Computed values

| Crystal | Space group | Method | Remark | Result |
|---|---|---|---|---|
| NbCuTe2 | P21/m | MACE-MPA-0 (machine-learned potential) | - | unit-cell volume 181.9 Å³; number of formula units Z 2 |
| CdHg₄Se₃Te₂ | Imm2 | HSE06 hybrid DFT | - | cell volume 633.9 Å³; number of atoms in the cell 20 |
| Ti₂V₂C₃N | Cmmm | DFT (PBEsol) | - | unit cell volume 147.6 Å³; number of atoms in the cell 16 |
| Zr2MoAg | P4/mmm | r2SCAN+SOC | - | volume of the unit cell (4 atoms) 77.77 Å³ |
| ordered CdTe₀.₅S₀.₅ | P4̄m2 | Stillinger-Weber (force field) | - | unit-cell volume (4 atoms) 116.5 Å³ |
| niobium tetrafluoride | I4/mmm | HSE06+D3(BJ) | - | cell volume V 133.9 Å³; number of formula units Z 2 |
| Li₂CdSnTe₃Se | Cm | HISS | - | unit cell volume 490.9 Å³; number of atoms in the cell 16 |
| BaCaSeTe | P21/m | r2SCAN meta-GGA | - | unit cell volume (8 atoms) 275.9 Å³ |
| Ba₂Be₂P₃ | C2/m | r2SCAN+rVV10 | - | unit-cell volume 641.8 Å³; number of formula units Z 4; volume per atom 22.92 Å³ |
| Co₅NiAl₆ | P2/m | SG4 | - | volume of the unit cell (Z = 1) 136.4 Å³ |
| Au₃In | Fmmm | r2SCAN meta-GGA | - | unit cell volume 589.7 Å³; number of formula units Z 8 |
| Sc₃CuAl₂ | P4/mmm | DFT (PBEsol) | - | unit cell volume (6 atoms) 108.9 Å³ |
| Ru₃Ga | I4/mmm | r2SCAN meta-GGA | - | cell volume V 109.3 Å³; number of formula units Z 2 |
| Fe₃B₇O₁₄ | Cc | r2SCAN+U | - | unit cell volume (Z = 4) 876.5 Å³ |
| AuSb₄ | I4₁/a | DFT (PBEsol) | doubtful: it relaxed to a cell whose proportions differ from the given one's by over 8% | unit cell volume 520.5 Å³; number of atoms in the cell 20; volume per atom 26.03 Å³ |
| Sr2HfRuO6 | I4/m | WC | - | conventional cell volume (Z = 2) 254.4 Å³ |
| YAu₈ | I4/mmm | r2SCAN meta-GGA | - | unit-cell volume (Z = 2) 333.9 Å³; volume per atom 18.55 Å³ |
| beta-strontium cyanamide | R3̄m | r2SCAN meta-GGA | - | conventional cell volume (hexagonal axes, Z = 3) 206.3 Å³; volume per atom 17.19 Å³ |
| Nb₂ZrO₆ | Immm | SevenNet-l3i5 (machine-learned potential) | - | cell volume 197.4 Å³; number of formula units Z 2 |
| AuScS₂ | R3̄m | MACE-MPA-0 (machine-learned potential) | - | unit-cell volume (hexagonal axes, Z = 3) 276.2 Å³ |
| Pd₅NiGe₃ | Amm2 | MACE-MPA-0 (machine-learned potential) | - | cell volume (18 atoms) 269.3 Å³ |
| La₃Ni₃Al | Cmcm | r2SCAN meta-GGA | - | unit cell volume (28 atoms) 602.0 Å³ |
| KPbTiTaO₆ | P4/mmm | r2SCAN meta-GGA | - | unit cell volume (20 atoms) 250.8 Å³ |
| Zr₃PtNi₂Zn₃ | P6̄2m | DFT (PBEsol) | - | conventional cell volume 142.0 Å³; number of atoms in the cell 9 |